Simulation summary

| Crystal | Space group | Case | Functional | Remark | Result |
|---|---|---|---|---|---|
| YScOsO6 | P-31c | - | r²SCAN | - | nearest neighbours (Os–O) 1.92 Å; nearest neighbours (Sc–O) 2.09 Å; nearest neighbours (Y–O) 2.29 Å |
| CoO14S2Te2Y2 | P-1 | - | r²SCAN+U | - | rms displacement along one axis at 0 K (Y) 0.039 Å; rms displacement along one axis at 0 K (Co) 0.042 Å; rms displacement along one axis at 0 K (Te) 0.036 Å; rms displacement along one axis at 0 K (S) 0.043 Å; rms displacement along one axis at 0 K (O) 0.063 Å |
| Cd8CuGdHg6Se8Te8 | Pm | - | r²SCAN+rVV10 | the magnetic order is undecided | magnetic moment 0.2 μB per atom |
| Au3La3Zn | C2/m | - | r²SCAN | - | electrons per atom (filled shells, La 5d) 2.3; band centre from the Fermi level (filled shells, La 5d) -2.18 eV; electrons per atom (filled shells, La 4f) 0.2; band centre from the Fermi level (filled shells, La 4f) -2.03 eV; electrons per atom (filled shells, Au 5d) 9.6; band centre from the Fermi level (filled shells, Au 5d) -4.99 eV |
| LaIrSbO | P4/nmm | - | PBEsol | - | bulk modulus 96 GPa |
| Zr2Sn | P63/mmc | - | HSE06 | - | elastic constant C33 237.5 GPa; elastic constant C44 55.10 GPa; Poisson's ratio (Hill average) 0.264; longitudinal speed of sound in a polycrystal 5.162 km/s; transverse speed of sound in a polycrystal 2.925 km/s; elastic Debye temperature 346.2 K |
| In6YZr | P4/mmm | - | r²SCAN | - | mean Bader charge (Y) 1.46 e; mean Bader charge (Zr) 1.15 e; mean Bader charge (In) -0.43 e |
| F10Sn3Zr | Cmcm | - | r²SCAN+rVV10 | - | energy above hull 64 meV/atom; cohesive energy 4.77 eV/atom; density 5.31 g/cm³; formation energy with spin-orbit coupling -2.962 eV/atom |
| C6Nb5Ta | C2/m | - | r²SCAN | - | bulk modulus 316 GPa |
| O12Rb2Ta3U | R-3m | - | r²SCAN | - | magnetic moment 0.0 μB per atom |
| C3OTi4 | R-3m | - | r²SCAN with the coupling to phonons | - | Sommerfeld coefficient γ in r2SCAN, with any correction for spin-orbit coupling 11.04 mJ/(mol K²) |
| Li3O4Rb5 | P-43m | - | HSE06 | - | density 3.416 g/cm³; mean distance to the nearest neighbour 2.693 Å; lattice constant a 6.291 Å; mean distance from Li to its 4 nearest neighbours 2.694 Å; mean distance from Rb to its 4 nearest neighbours 2.744 Å |
| GePd3Pt3Si2 | P3 | neutral Ge on the Pt site, cell size N_atoms = 27 | r²SCAN | - | density of states within about 0.4 eV of the Fermi level 0.248 states/eV per atom |
| CuAu-type As2GaIn | - | pair made of a S substitutional on As and a Si substitutional on In, alloy in an ordered configuration | HSE06 | - | binding energy (positive if they attract) (Fermi level at the valence band's top) -0.65 eV; binding energy (positive if they attract) (Fermi level at mid-gap) -0.65 eV; binding energy (positive if they attract) (Fermi level at the conduction band's bottom) -0.65 eV; binding energy (positive if they attract) (between neutral defects) -0.65 eV |
| nickel monogermanide | P4/nmm | - | PBEsol | - | density of states within about 0.2 eV of the Fermi level 0.331 states/eV per atom; mean Fermi velocity 5.758 10⁵ m/s |
| Ba4InTaO8 | Cmmm | electrons | r²SCAN with spin–orbit coupling | - | Seebeck coefficient at 300 K (doping 1e+18 per cm³) -441 μV/K; Seebeck coefficient at 300 K (doping 1e+19 per cm³) -253 μV/K; Seebeck coefficient at 300 K (doping 1e+20 per cm³) -123 μV/K; Seebeck coefficient at 300 K (doping 1e+21 per cm³) -47 μV/K |